Calculated properties

* TeS7Cl2 in Pnma: r²SCAN+rVV10 shifted to the HSE06 gap absorption threshold for vertical transitions at α = 1 μm⁻¹ 3.05 eV, theoretical excess of the optical onset over the energy gap 0.05 eV, absorption threshold for vertical transitions at α = 10 μm⁻¹ 3.28 eV, absorption coefficient at 589 nm from direct transitions 0.00 per μm, maximum theoretical PV efficiency for a 0.5-micrometer-thick absorber (direct absorption only) 4.0 %
* K2PtPuO6 in Fm-3m: DFT (r2SCAN) absolute value of the spin moment μS at the Pu site (SOC included) 0.00 Bohr magnetons, total spin mag. moment incl. SO coupling 0.00 μB per formula unit
* monoclinic Y₂CuAuSn₂ in No. 6: DFT (r2SCAN) n(Sn 5s) per atom summed over filled states 1.4, DOS-weighted average of E − EF over occupied Sn 5s states -7.68 eV, n(Sn 5p) per atom summed over filled states 3.2, DOS-weighted average of E − EF over occupied Sn 5p states -2.44 eV
* monoclinic Cs₃Ag₂CuF₉ in No. 12: r²SCAN+U E_above_hull 19 meV/atom, density 5.65 g/cm^3
* cubic ScAgCd₂ in No. 225: hybrid DFT (HSE06) electronic density of states near the Fermi level (within about 0.2 eV) 0.397 states/eV per atom, ⟨vF⟩ 6.701 10⁵ m/s
* orthorhombic Na₂PtSe₂ in No. 36, (010) slab, Se-terminated, with Na beneath, from the bulk band edges: DFT (r2SCAN) VBM depth below vacuum 4.82 eV
* layered hexagonal MgMoN₂, (101̄0) slab, terminated by Mo (out of MoN₂), with 2 N (out of MoN₂) and 2 Mg beneath: DFT (r2SCAN) energy separation of unfilled surface states below the conduction-band bottom 1.05 eV, average surface stress (fxx + fyy)/2 (positive in tension) 3.5 N/m
* glassy niobium tungsten tellurium oxide (Nb₀.₀₇W₀.₀₅Te₀.₈₈O₂.₀₈₅): DFT (r2SCAN) (remark: a learned potential made the glass) DC dielectric constant 24.0
* AgMnCl4 in C2/c: r²SCAN+U+rVV10 mdh* 2.7 m0, effective density of states in the valence band at room temperature 1.1e+20 per cm³, ΔE to next VB (same spin) 0.02 eV
* monoclinic Bi₂S₃ in No. 12: r²SCAN+rVV10 (remark: elastically unstable) second-order elastic constant C44 34.0 GPa, second-order elastic constant C55 9.1 GPa, second-order elastic constant C66 -6.4 GPa, second-order elastic constant C15 -1.9 GPa, second-order elastic constant C25 2.7 GPa, second-order elastic constant C35 -6.2 GPa
* orthorhombic TiSi (001)/cubic InAs (110): r²SCAN+rVV10 with HSE06 band edges (remark: this method failed a lab check: a barrier's change between two metals on one substrate) Ec − EF at the interface -0.382 eV, EF − Ev at the interface 0.672 eV
* trigonal SrZnCdF₆ in No. 149: DFT-PBEsol total (electronic + ionic) dielectric constant 8.1
* WFe2ScN in P4/mmm: DFT (r2SCAN) electronic density of states near the Fermi level (within about 0.4 eV) 0.530 states/eV per atom, frequency of the highest optical mode at Γ in the computed cell 774.3 cm-1, maximum local spin moment 2.376 Bohr magnetons
* CaNi3(P2O7)2 in P21/c: r²SCAN+U E_form -2.36 eV atom⁻¹
* monoclinic Rb₃Sc₂UTe₆ in No. 12: r²SCAN+rVV10 magnetic moment 0.25 Bohr magnetons per atom
* tetragonal Hf₂TiPd₄Sb₄ in No. 121: DFT (r2SCAN) second-order elastic constant C11 160 GPa, second-order elastic constant C12 94.9 GPa, second-order elastic constant C13 91.8 GPa, second-order elastic constant C33 166 GPa, second-order elastic constant C44 51.5 GPa, second-order elastic constant C66 58.5 GPa
* Sr2HoRuO6 in P21/c, at 300 K: DFT (r2SCAN) lattice contribution to the thermal conductivity parallel to a 3.2 W/m·K, b-axis lattice thermal conductivity 3.2 W/m·K, lattice thermal conductivity along [001] 3.3 W/m·K
* Rh(NH3)3Cl3 in P21/m: r²SCAN+rVV10 VB1–VB2 splitting 0.00 eV
* tetragonal LiGe in No. 88: DFT (r2SCAN) ε1 at 633 nm 12, imaginary part of the dielectric function at 633 nm 23
* orthorhombic MnCoP₂ in No. 26: DFT (r2SCAN) bulk modulus B 164 GPa
* Sr2Cu2Ga in Immm: DFT (r2SCAN) volume per atom 24.2 Å3/atom
* hexagonal SrGa₁₂O₁₉ in No. 194, neutral vacancy on the Sr sublattice (VSr), strontium-rich environment: DFT (r2SCAN) unrelaxed formation energy E_f 11.59 eV
* cubic YMgNiCu in No. 216: DFT (r2SCAN) interband imaginary permittivity ε″ at 0.5 eV 106, interband imaginary permittivity ε″ at 0.75 eV 26, interband imaginary permittivity ε″ at 1 eV 13, interband imaginary permittivity ε″ at 1.25 eV 12, interband imaginary permittivity ε″ at 1.5 eV 12, interband imaginary permittivity ε″ at 2 eV 12
* orthorhombic CaPdAs in No. 62: DFT (r2SCAN) average Bader volume of Ca 13.2 Å^3, average Bader volume of Pd 21.8 Å^3, average Bader volume of As 24.0 Å^3